DFT results

With HSE, we obtain for CuGaSTe (space group Cc) (remark: doubtful: it includes the strain energy of another functional's geometry) a mixing enthalpy with respect to I-42d CuGaTe2 and I-42d CuGaS2 of 39.03 meV/atom.